DFT results

At the DFT-r2SCAN level, scheelite-type yttrium orthovanadate in I4_1/a shows a band gap energy E_g at room temperature (r2SCAN) of 2.44 eV. In the lab, YVO4 (I41/amd) shows a band gap of 3.7 eV (phosphor host, Eu activated).